Calculations on Zn2CdTe3 in Cc with r2SCAN+rVV10 and r2SCAN (remark: signs depend on the cell's orientation) yield a piezoelectric stress coefficient (e31) of 0.00 C/m², a piezoelectric stress coefficient (e32) of 0.01 C/m², a piezoelectric stress coefficient (e33) of 0.01 C/m² and a piezoelectric stress coefficient (e35) of 0.00 C/m².
With r²SCAN, we obtain for Y15LuO24 in C2 (remark: signs depend on the cell's orientation) a piezoelectric stress coefficient (e14) of -0.01 C/m², a piezoelectric stress coefficient (e16) of -0.01 C/m², a piezoelectric stress coefficient (e21) of -0.02 C/m², a piezoelectric stress coefficient (e22) of -0.01 C/m², a piezoelectric stress coefficient (e23) of -0.02 C/m² and a piezoelectric stress coefficient (e25) of 0.00 C/m².
With r²SCAN, we obtain for Be2RbF5 in C2 (remark: signs depend on the cell's orientation) a piezoelectric stress coefficient (e14) of -0.03 C/m², a piezoelectric stress coefficient (e16) of 0.09 C/m², a piezoelectric stress coefficient (e21) of 0.05 C/m², a piezoelectric stress coefficient (e22) of 0.13 C/m², a piezoelectric stress coefficient (e23) of 0.04 C/m² and a piezoelectric stress coefficient (e25) of -0.06 C/m².
With r2SCAN+rVV10 and r2SCAN, we obtain for BaB2Se4 in Cc (remark: signs depend on the cell's orientation) a piezoelectric stress coefficient (e31) of 0.09 C/m², a piezoelectric stress coefficient (e32) of -0.12 C/m², a piezoelectric stress coefficient (e33) of 0.33 C/m² and a piezoelectric stress coefficient (e35) of 0.14 C/m².
With r2SCAN+rVV10 and r2SCAN, we obtain for KSbP2Se6 in P21 (remark: signs depend on the cell's orientation) a piezoelectric stress coefficient (e14) of 0.07 C/m², a piezoelectric stress coefficient (e16) of -0.17 C/m², a piezoelectric stress coefficient (e21) of -0.27 C/m², a piezoelectric stress coefficient (e22) of -0.38 C/m², a piezoelectric stress coefficient (e23) of -0.17 C/m² and a piezoelectric stress coefficient (e25) of 0.05 C/m².
With r2SCAN+rVV10 and r2SCAN, we obtain for Mo2TeS3 in P3m1 (remark: signs depend on the cell's orientation) a piezoelectric stress coefficient (e15) of -0.06 C/m², a piezoelectric stress coefficient (e22) of 0.06 C/m², a piezoelectric stress coefficient (e31) of -0.03 C/m² and a piezoelectric stress coefficient (e33) of -0.28 C/m².
Calculations on NiAg2GeS4 in P1 with r2SCAN and PBEsol+U (remark: signs depend on the cell's orientation) yield a piezoelectric stress coefficient (e21) of -0.07 C/m², a piezoelectric stress coefficient (e22) of -0.04 C/m², a piezoelectric stress coefficient (e23) of 0.09 C/m², a piezoelectric stress coefficient (e24) of 0.06 C/m², a piezoelectric stress coefficient (e25) of 0.30 C/m² and a piezoelectric stress coefficient (e26) of 0.01 C/m².
With r2SCAN and HSE06, we obtain for Cu2FeSiS4 in Pmn21 (remark: signs depend on the cell's orientation) a piezoelectric stress coefficient (e15) of 0.01 C/m², a piezoelectric stress coefficient (e24) of -0.07 C/m², a piezoelectric stress coefficient (e31) of -0.16 C/m², a piezoelectric stress coefficient (e32) of -0.10 C/m² and a piezoelectric stress coefficient (e33) of 0.23 C/m².
Calculations on BiO4I in Pca21 with r2SCAN+rVV10 and r2SCAN (remark: signs depend on the cell's orientation) yield a piezoelectric stress coefficient (e15) of 1.17 C/m², a piezoelectric stress coefficient (e24) of 0.06 C/m², a piezoelectric stress coefficient (e31) of 1.48 C/m², a piezoelectric stress coefficient (e32) of 0.86 C/m² and a piezoelectric stress coefficient (e33) of 2.65 C/m².
With r2SCAN+rVV10 and r2SCAN, we obtain for InCdAsS in R3m (remark: signs depend on the cell's orientation) a piezoelectric stress coefficient (e15) of 0.07 C/m², a piezoelectric stress coefficient (e22) of 0.09 C/m², a piezoelectric stress coefficient (e31) of 0.01 C/m² and a piezoelectric stress coefficient (e33) of -0.24 C/m².
With r²SCAN, we obtain for TaScSi2O8 in I-4m2 (remark: signs depend on the cell's orientation) a piezoelectric stress coefficient (e15) of 0.49 C/m² and a piezoelectric stress coefficient (e31) of 0.32 C/m².
With r²SCAN, we obtain for SrSi7N10 in Pc (remark: signs depend on the cell's orientation) a piezoelectric stress coefficient (e31) of 0.68 C/m², a piezoelectric stress coefficient (e32) of 0.53 C/m², a piezoelectric stress coefficient (e33) of 0.73 C/m² and a piezoelectric stress coefficient (e35) of 0.39 C/m².
With r²SCAN, we obtain for KH2PO3S in Cm (remark: signs depend on the cell's orientation) a piezoelectric stress coefficient (e11) of -0.17 C/m², a piezoelectric stress coefficient (e12) of -0.41 C/m², a piezoelectric stress coefficient (e13) of -0.14 C/m², a piezoelectric stress coefficient (e15) of 0.03 C/m², a piezoelectric stress coefficient (e24) of 0.20 C/m² and a piezoelectric stress coefficient (e26) of -0.36 C/m².
With r²SCAN, we obtain for Ba3Pb2(BO3)3Br in C2221 (remark: signs depend on the cell's orientation) a piezoelectric stress coefficient (e14) of 0.17 C/m², a piezoelectric stress coefficient (e25) of 0.11 C/m² and a piezoelectric stress coefficient (e36) of -0.14 C/m².
Calculations on Th3P4 in I-43d with r²SCAN (remark: signs depend on the cell's orientation) yield a piezoelectric stress coefficient (e14) of -0.49 C/m².
With PBEsol+U, we obtain for W2CrSe2S4 in R3m (remark: signs depend on the cell's orientation) a piezoelectric stress coefficient (e31) of 0.00 C/m², a piezoelectric stress coefficient (e32) of 0.00 C/m², a piezoelectric stress coefficient (e33) of 0.01 C/m² and a piezoelectric stress coefficient (e35) of 0.00 C/m².